Computed values

r2SCAN meta-GGA predicts that Ce₃Tl (Pm-3m) has a formation energy relative to the convex hull of 0.0 meV atom⁻¹, a cohesive energy per atom of 3.77 eV/atom, a Sommerfeld constant without mass enhancement of 18.00 mJ/(mol K²), a D_calc of 8.79 g/cm³ and an E_form (SOC) of -0.292 eV/atom.
PBEsol+DMFT predicts that Fe4CoCu3B4 (Amm2) has a linear specific heat coefficient γ of 123.5 mJ/(mol K²).
r2SCAN meta-GGA gives Sc₅MgPd₄ (P4/mmm) a formation energy relative to the convex hull of 19 meV atom⁻¹, a cohesive energy per atom of 4.56 eV/atom, a DOS(E_F) of 0.69 per eV per atom, a Sommerfeld constant without mass enhancement of 16.2 mJ/(mol K²) and a D_calc of 5.88 g/cm³.
Experimentally, GaF3 (R-3c) has a heat capacity of 88.8 J/(mol K). r2SCAN meta-GGA predicts that GaF3 (R-3c) has a Cv (T = 50 K) of 10.4 J/(mol K), a Cv (T = 100 K) of 34.4 J/(mol K), a Cv (T = 200 K) of 66.0 J/(mol K), a Cv (T = 298 K) of 80.8 J/(mol K), a Cv (T = 600 K) of 94.0 J/(mol K) and a Cv (T = 1000 K) of 97.6 J/(mol K).